DFT results

* tetragonal ordered Ga0.5Al0.5Sb (P-4m2): derived from a search for surface states (r2SCAN+rVV10) (remark: may differ on a face or cut of like energy) bulk bandgap retention at the surface with a semilocal functional 98 %